SbSe2 (C2/m) / HSE06, with r2SCAN's spin-orbit correction / computed band gap energy E<sub>g</sub> of the photodiode material 1.11 eV
CuBS2 (R3c) / HSE06, without spin-orbit coupling / computed band gap energy E<sub>g</sub> of the photodiode material 2.29 eV
KScS<sub>2</sub>O<sub>8</sub> (C2/m, no. 12) / HSE06, without spin-orbit coupling / computed band gap energy E<sub>g</sub> of the photodiode material 6.50 eV